[PET-OMAD-S (machine-learned potential)] As2 Ba1 Mg2 in #139: S at 298.15 K = 178.70 J/(mol K)
[PET-OMAD-S (machine-learned potential)] potassium tetrachloroplatinate(II) (K2PtCl4) in #123: S at 298.15 K = 278.39 J/(mol K)
[r²SCAN] Pt1 Ru1 W2 in #123: S at 298.15 K = 140.28 J/(mol K)
[GGA-PBEsol] hcp iridium (Ir) in #194: S at 298.15 K = 36.88 J/(mol K); vs measured: Ir (fcc, Fm-3m): standard entropy = 35.48 J/(mol K) (298.15 K)